At the r²SCAN+rVV10 level, the 119Sn Mössbauer spectrum of MnSn2I6 (space group P-31m) shows a Sn isomer shift relative to CaSnO3 or SnO2 of 4.05 mm/s, a quadrupole splitting ΔEQ of Sn of -0.09 mm/s, a principal component of the electric field gradient at the tin site of 1.07 ×10²¹ V/m² and a Sn quadrupolar asymmetry parameter ηQ of 0.01.
At the DFT-r2SCAN level, Sn-119 Mossbauer data on Dy3CuSnSe7 (dysprosium copper tin selenide) (space group P6_3) shows a Sn isomer shift relative to CaSnO3 or SnO2 of 1.65 mm/s, a quadrupole splitting ΔEQ of Sn of 0.17 mm/s, a principal component of the electric field gradient at the tin site of -2.06 ×10²¹ V/m² and a Sn quadrupolar asymmetry parameter ηQ of 0.00.
At the r²SCAN+rVV10 level, Sn-119 Mossbauer data on La6Sn2SbTe3 (space group C2/m) shows a Sn isomer shift relative to CaSnO3 or SnO2 of 1.97 mm/s, a quadrupole splitting ΔEQ of Sn of -0.12 mm/s, a principal component of the electric field gradient at the tin site of 1.45 ×10²¹ V/m² and a Sn quadrupolar asymmetry parameter ηQ of 0.03.
At the DFT-r2SCAN level, the 119Sn Mössbauer spectrum of ZrPd8Sn2 (space group C2/m) shows a Sn isomer shift relative to CaSnO3 or SnO2 of 1.60 mm/s, a quadrupole splitting ΔEQ of Sn of -0.91 mm/s, a principal component of the electric field gradient at the tin site of 9.88 ×10²¹ V/m² and a Sn quadrupolar asymmetry parameter ηQ of 0.82.
At the DFT-r2SCAN level, Sn-119 Mossbauer data on CuSnF6 (copper tin fluoride) (space group P-1) shows a Sn isomer shift relative to CaSnO3 or SnO2 of -0.28 mm/s, a quadrupole splitting ΔEQ of Sn of 0.83 mm/s, a principal component of the electric field gradient at the tin site of -9.97 ×10²¹ V/m² and a Sn quadrupolar asymmetry parameter ηQ of 0.08.
According to DFT-r2SCAN, Sn-119 Mossbauer data on MgCuSn intermetallic (space group P-62m) has a Sn isomer shift relative to CaSnO3 or SnO2 of 2.01 mm/s, a quadrupole splitting ΔEQ of Sn of 1.14 mm/s, a principal component of the electric field gradient at the tin site of -12.2 ×10²¹ V/m² and a Sn quadrupolar asymmetry parameter ηQ of 0.92.
At the DFT-r2SCAN level, Sn-119 Mossbauer data on Sr2PtSn intermetallic (space group P2_1/m) shows a Sn isomer shift relative to CaSnO3 or SnO2 of 1.80 mm/s, a quadrupole splitting ΔEQ of Sn of -0.53 mm/s, a principal component of the electric field gradient at the tin site of 6.29 ×10²¹ V/m² and a Sn quadrupolar asymmetry parameter ηQ of 0.20.
At the DFT-r2SCAN level, Sn-119 Mossbauer data on AgCuSn2S4 (silver copper tin sulfide) (space group Fmm2) shows a Sn isomer shift relative to CaSnO3 or SnO2 of 2.55 mm/s, a quadrupole splitting ΔEQ of Sn of -0.36 mm/s, a principal component of the electric field gradient at the tin site of 3.86 ×10²¹ V/m² and a Sn quadrupolar asymmetry parameter ηQ of 0.88.
At the DFT-r2SCAN level, Sn-119 Mossbauer data on YPtCuSn2 intermetallic (space group I-4m2) shows a Sn isomer shift relative to CaSnO3 or SnO2 of 1.59 mm/s, a quadrupole splitting ΔEQ of Sn of -0.66 mm/s, a principal component of the electric field gradient at the tin site of 7.46 ×10²¹ V/m² and a Sn quadrupolar asymmetry parameter ηQ of 0.62.
At the DFT-r2SCAN level, Sn-119 Mossbauer data on Au7In2SnBi2 intermetallic (space group C2/m) shows a Sn isomer shift relative to CaSnO3 or SnO2 of 2.38 mm/s, a quadrupole splitting ΔEQ of Sn of -0.62 mm/s, a principal component of the electric field gradient at the tin site of 6.70 ×10²¹ V/m² and a Sn quadrupolar asymmetry parameter ηQ of 0.83.
According to DFT-r2SCAN, Sn-119 Mossbauer data on Y2Al2Sn intermetallic (space group Cmmm) has a Sn isomer shift relative to CaSnO3 or SnO2 of 1.89 mm/s, a quadrupole splitting ΔEQ of Sn of 1.44 mm/s, a principal component of the electric field gradient at the tin site of -17.3 ×10²¹ V/m² and a Sn quadrupolar asymmetry parameter ηQ of 0.17.
According to DFT-r2SCAN, Sn-119 Mossbauer data on Ba2Ir2Sn2B (barium iridium tin boride) (space group C2/m) has a Sn isomer shift relative to CaSnO3 or SnO2 of 1.95 mm/s, a quadrupole splitting ΔEQ of Sn of -1.23 mm/s, a principal component of the electric field gradient at the tin site of 14.1 ×10²¹ V/m² and a Sn quadrupolar asymmetry parameter ηQ of 0.55.